Computed values

Calculations on Ni5CuAl4 (P4/mmm) with hybrid DFT (HSE06) yield a volume of the conventional unit cell (10 atoms) of 116.1 Å³ and a volume per atom of 11.61 Å³.
Calculations on SnC3 (P-4m2) with rev-vdW-DF2 yield a volume of the conventional unit cell (4 atoms) of 42.03 Å³.
With DFT-LDA, we obtain for Li4Cl3F (Pm-3m) a volume of the conventional unit cell of 109.7 Å³ and a number of formula units Z of 1.
Calculations on MoAl$_2$ (Cmcm) with DFT (PBEsol) yield a volume of the conventional unit cell of 178.8 Å³ and a number of atoms in the cell of 12.
With DFT (r2SCAN), we obtain for MgZrCu$_4$ (F-43m) a volume of the conventional unit cell of 343.7 Å³ and a number of formula units Z of 4.
With DFT (PBEsol), we obtain for Ni2CuAg3 (Amm2) a volume of the conventional unit cell of 164.2 Å³ and a number of atoms in the cell of 12.
With vdW-DF-C09, we obtain for Ca$_2$Pt$_3$Au (R-3m) a volume of the conventional unit cell (hexagonal axes) of 341.6 Å³ and a number of formula units Z of 3.
With DFT (r2SCAN), we obtain for LaRu2Si2N (I4/mmm) a volume of the conventional unit cell of 192.3 Å³ and a number of atoms in the cell of 12.
Calculations on L12 Fe$_3$Ge with PET-OMat-S (machine-learned potential) yield a volume of the conventional unit cell of 47.97 Å³, a number of atoms in the cell of 4 and a volume per atom of 11.99 Å³.
Calculations on C15 Au$_2$Bi with PET-MAD-S 1.6 (machine-learned potential) yield a volume of the conventional unit cell (Z = 8) of 519.4 Å³.
Calculations on KO8 (F222) with DFT (PBEsol) yield a volume of the conventional unit cell (36 atoms) of 547.4 Å³.
Calculations on GaAl$_3$As$_2$SbP (Pm) with DFT (r2SCAN) yield a volume of the conventional unit cell of 189.5 Å³, a number of formula units Z of 1 and a volume per atom of 23.69 Å³.